[r²SCAN] MgPd4Ag (Cmmm): number of electrons in occupied 4d states per Pd atom = 9.5, DOS-weighted average of E − EF over occupied Pd 4d states = -2.33 eV, number of electrons in occupied 4d states per Ag atom = 9.8, DOS-weighted average of E − EF over occupied Ag 4d states = -4.72 eV
[r²SCAN] ZrAsP (Pnma): number of electrons in occupied 4d states per Zr atom = 3.0, number of electrons in occupied 4s states per As atom = 1.6, DOS-weighted average of E − EF over occupied As 4s states = -11.70 eV, number of electrons in occupied 4p states per As atom = 3.3, number of electrons in occupied 3p states per P atom = 3.7, DOS-weighted average of E − EF over occupied P 3p states = -3.29 eV
[r2SCAN+rVV10] CuC6N2H4SCl (Ima2): number of electrons in occupied 3d states per Cu atom = 9.7, occupied Cu 3d band center relative to the valence band maximum = -1.04 eV, number of electrons in occupied 2p states per C atom = 2.7, occupied C 2p band center relative to the valence band maximum = -5.94 eV, number of electrons in occupied 2p states per N atom = 3.6, occupied N 2p band center relative to the valence band maximum = -6.13 eV
[r²SCAN] Sr3Rh4Zn4 (I-43m): number of electrons in occupied 4d states per Rh atom = 8.8, DOS-weighted average of E − EF over occupied Rh 4d states = -1.83 eV, number of electrons in occupied 3d states per Zn atom = 10, DOS-weighted average of E − EF over occupied Zn 3d states = -6.82 eV
[r²SCAN] La2Cu7Al3 (P2/m): number of electrons in occupied 5d states per La atom = 2.6, DOS-weighted average of E − EF over occupied La 5d states = -2.33 eV, number of electrons in occupied 4f states per La atom = 0.2, DOS-weighted average of E − EF over occupied La 4f states = -2.12 eV, number of electrons in occupied 3d states per Cu atom = 9.7, DOS-weighted average of E − EF over occupied Cu 3d states = -3.21 eV
[r²SCAN] Pd7AgAs2 (I4/mmm): number of electrons in occupied 4d states per Pd atom = 9.3, DOS-weighted average of E − EF over occupied Pd 4d states = -2.99 eV, number of electrons in occupied 4d states per Ag atom = 9.8, DOS-weighted average of E − EF over occupied Ag 4d states = -4.16 eV, number of electrons in occupied 4s states per As atom = 1.6, DOS-weighted average of E − EF over occupied As 4s states = -12.38 eV
[r2SCAN+U] Cu3CdFe4O12 (Im-3): number of electrons in occupied 3d states per Cu atom = 9.1, DOS-weighted average of E − EF over occupied Cu 3d states = -4.30 eV, number of electrons in occupied 4d states per Cd atom = 10, DOS-weighted average of E − EF over occupied Cd 4d states = -7.41 eV, number of electrons in occupied 3d states per Fe atom = 5.6, DOS-weighted average of E − EF over occupied Fe 3d states = -5.98 eV
[r²SCAN] La2Pd3Ge4Si (P-4m2): number of electrons in occupied 5d states per La atom = 2.1, DOS-weighted average of E − EF over occupied La 5d states = -2.65 eV, number of electrons in occupied 4f states per La atom = 0.2, DOS-weighted average of E − EF over occupied La 4f states = -1.90 eV, number of electrons in occupied 4d states per Pd atom = 9.2, DOS-weighted average of E − EF over occupied Pd 4d states = -3.75 eV
[r2SCAN+rVV10] zinc metaarsenite (P21/c): number of electrons in occupied 3d states per Zn atom = 9.9, occupied Zn 3d band center relative to the valence band maximum = -4.49 eV, number of electrons in occupied 4s states per As atom = 1.4, occupied As 4s band center relative to the valence band maximum = -6.80 eV, number of electrons in occupied 4p states per As atom = 1.7, occupied As 4p band center relative to the valence band maximum = -3.77 eV
[r²SCAN] LaAuSn2 (P21/m): number of electrons in occupied 5s states per Sn atom = 1.4, DOS-weighted average of E − EF over occupied Sn 5s states = -7.77 eV, number of electrons in occupied 5p states per Sn atom = 2.8, DOS-weighted average of E − EF over occupied Sn 5p states = -3.16 eV
[r²SCAN] CaMoN3 (C2/m): number of electrons in occupied 4d states per Mo atom = 3.9, occupied Mo 4d band center relative to the valence band maximum = -4.24 eV, number of electrons in occupied 2p states per N atom = 4.0, occupied N 2p band center relative to the valence band maximum = -3.48 eV
[r²SCAN] Ca3Ag4Si4 (Immm): number of electrons in occupied 4d states per Ag atom = 9.8, DOS-weighted average of E − EF over occupied Ag 4d states = -5.41 eV, number of electrons in occupied 3p states per Si atom = 3.6, DOS-weighted average of E − EF over occupied Si 3p states = -2.51 eV
[r2SCAN+U] Li3Ni(PO4)2 (C2/m): number of electrons in occupied 3d states per Ni atom = 8.1, DOS-weighted average of E − EF over occupied Ni 3d states = -2.87 eV, number of electrons in occupied 3p states per P atom = 1.0, DOS-weighted average of E − EF over occupied P 3p states = -5.17 eV, number of electrons in occupied 2p states per O atom = 5.1, DOS-weighted average of E − EF over occupied O 2p states = -2.96 eV
[r²SCAN] MgIn (C2/m): number of electrons in occupied 5s states per In atom = 1.5, DOS-weighted average of E − EF over occupied In 5s states = -5.22 eV, number of electrons in occupied 5p states per In atom = 2.7, DOS-weighted average of E − EF over occupied In 5p states = -3.01 eV
[r²SCAN] Ba3Pd2In (P21/c): number of electrons in occupied 5p states per Ba atom = 6.0, DOS-weighted average of E − EF over occupied Ba 5p states = -14.27 eV, number of electrons in occupied 4d states per Pd atom = 9.6, DOS-weighted average of E − EF over occupied Pd 4d states = -2.89 eV, number of electrons in occupied 5s states per In atom = 1.5, DOS-weighted average of E − EF over occupied In 5s states = -5.40 eV
[r2SCAN+rVV10] RhAsS4 (C2/m): number of electrons in occupied 4d states per Rh atom = 7.8, occupied Rh 4d band center relative to the valence band maximum = -2.72 eV, number of electrons in occupied 4s states per As atom = 1.6, occupied As 4s band center relative to the valence band maximum = -11.86 eV, number of electrons in occupied 4p states per As atom = 2.7, number of electrons in occupied 3p states per S atom = 4.4
[r²SCAN] NbNi9Cu2 (P4/mmm): number of electrons in occupied 4d states per Nb atom = 4.4, DOS-weighted average of E − EF over occupied Nb 4d states = -3.54 eV, number of electrons in occupied 3d states per Ni atom = 8.8, DOS-weighted average of E − EF over occupied Ni 3d states = -2.05 eV, number of electrons in occupied 3d states per Cu atom = 9.7, DOS-weighted average of E − EF over occupied Cu 3d states = -2.92 eV
[r2SCAN+rVV10] K9BiP4S16 (P21212): number of electrons in occupied 3p states per K atom = 6.0, occupied K 3p band center relative to the valence band maximum = -13.02 eV, number of electrons in occupied 6s states per Bi atom = 2.0, occupied Bi 6s band center relative to the valence band maximum = -9.93 eV, number of electrons in occupied 6p states per Bi atom = 2.1, number of electrons in occupied 3p states per P atom = 2.8
[r²SCAN] Hf5Sn3Se (P63/mcm): number of electrons in occupied 4p states per Se atom = 4.4, DOS-weighted average of E − EF over occupied Se 4p states = -5.67 eV
[r²SCAN] CoIn5 (I4/mcm): number of electrons in occupied 3d states per Co atom = 8.0, DOS-weighted average of E − EF over occupied Co 3d states = -1.47 eV, number of electrons in occupied 5s states per In atom = 1.1, DOS-weighted average of E − EF over occupied In 5s states = -5.28 eV, number of electrons in occupied 5p states per In atom = 2.0, DOS-weighted average of E − EF over occupied In 5p states = -3.49 eV
[r²SCAN] Sn5O2(PO4)2 (P-1): number of electrons in occupied 5s states per Sn atom = 1.6, occupied Sn 5s band center relative to the valence band maximum = -3.91 eV, number of electrons in occupied 5p states per Sn atom = 1.2, occupied Sn 5p band center relative to the valence band maximum = -3.17 eV, number of electrons in occupied 3p states per P atom = 1.1, occupied P 3p band center relative to the valence band maximum = -6.36 eV
[r²SCAN] Ba2CaMg2 (P21/m): number of electrons in occupied 5p states per Ba atom = 6.0, DOS-weighted average of E − EF over occupied Ba 5p states = -14.49 eV
[r2SCAN+rVV10] Na6MnTe4 (P63mc): number of electrons in occupied 3d states per Mn atom = 5.4, occupied Mn 3d band center relative to the valence band maximum = -2.74 eV, number of electrons in occupied 5s states per Te atom = 1.8, occupied Te 5s band center relative to the valence band maximum = -10.04 eV, number of electrons in occupied 5p states per Te atom = 5.2, occupied Te 5p band center relative to the valence band maximum = -1.52 eV
[r2SCAN+rVV10] NaHgAuSe2 (Pccm): number of electrons in occupied 5d states per Hg atom = 10, occupied Hg 5d band center relative to the valence band maximum = -6.31 eV, number of electrons in occupied 5d states per Au atom = 9.6, occupied Au 5d band center relative to the valence band maximum = -3.19 eV, number of electrons in occupied 4p states per Se atom = 4.9, occupied Se 4p band center relative to the valence band maximum = -2.23 eV
[r2SCAN+U] K4YPu3O12 (P-1): number of electrons in occupied 3p states per K atom = 6.0, occupied K 3p band center relative to the valence band maximum = -12.34 eV, number of electrons in occupied 4d states per Y atom = 1.1, occupied Y 4d band center relative to the valence band maximum = -3.18 eV, number of electrons in occupied 6d states per Pu atom = 1.6, occupied Pu 6d band center relative to the valence band maximum = -3.48 eV
[r2SCAN+U] Y2V2O7 (P-1): number of electrons in occupied 4d states per Y atom = 1.1, occupied Y 4d band center relative to the valence band maximum = -4.99 eV, number of electrons in occupied 3d states per V atom = 3.0, occupied V 3d band center relative to the valence band maximum = -4.28 eV, number of electrons in occupied 2p states per O atom = 4.9, occupied O 2p band center relative to the valence band maximum = -4.59 eV
[r²SCAN] MnPd6Ag (P4/mmm): number of electrons in occupied 3d states per Mn atom = 5.4, DOS-weighted average of E − EF over occupied Mn 3d states = -2.89 eV, number of electrons in occupied 4d states per Pd atom = 9.4, DOS-weighted average of E − EF over occupied Pd 4d states = -2.48 eV, number of electrons in occupied 4d states per Ag atom = 9.8, DOS-weighted average of E − EF over occupied Ag 4d states = -4.32 eV
[r2SCAN+U+rVV10] CsFeBr4 (Pnma): number of electrons in occupied 5p states per Cs atom = 6.0, occupied Cs 5p band center relative to the valence band maximum = -6.56 eV, number of electrons in occupied 3d states per Fe atom = 5.9, occupied Fe 3d band center relative to the valence band maximum = -5.32 eV, number of electrons in occupied 4p states per Br atom = 5.5, occupied Br 4p band center relative to the valence band maximum = -1.30 eV
[r2SCAN+rVV10] LaSnBi3 (Pbcm): number of electrons in occupied 6s states per Bi atom = 1.8, DOS-weighted average of E − EF over occupied Bi 6s states = -10.88 eV, number of electrons in occupied 6p states per Bi atom = 3.2, DOS-weighted average of E − EF over occupied Bi 6p states = -2.51 eV
[r²SCAN] Zr3Rh2CuAl3 (P-62m): number of electrons in occupied 4d states per Zr atom = 3.0, DOS-weighted average of E − EF over occupied Zr 4d states = -2.53 eV, number of electrons in occupied 4d states per Rh atom = 8.3, DOS-weighted average of E − EF over occupied Rh 4d states = -3.07 eV, number of electrons in occupied 3d states per Cu atom = 9.7, DOS-weighted average of E − EF over occupied Cu 3d states = -4.06 eV
[r²SCAN] BaNiRhGe2 (I-4m2): number of electrons in occupied 5p states per Ba atom = 6.0, DOS-weighted average of E − EF over occupied Ba 5p states = -14.04 eV, number of electrons in occupied 3d states per Ni atom = 8.9, DOS-weighted average of E − EF over occupied Ni 3d states = -2.24 eV, number of electrons in occupied 4d states per Rh atom = 8.4, DOS-weighted average of E − EF over occupied Rh 4d states = -3.21 eV
[r²SCAN] La2YAg6 (P6/mmm): number of electrons in occupied 5d states per La atom = 2.3, DOS-weighted average of E − EF over occupied La 5d states = -2.05 eV, number of electrons in occupied 4f states per La atom = 0.2, DOS-weighted average of E − EF over occupied La 4f states = -1.87 eV, number of electrons in occupied 4d states per Y atom = 2.0, DOS-weighted average of E − EF over occupied Y 4d states = -1.95 eV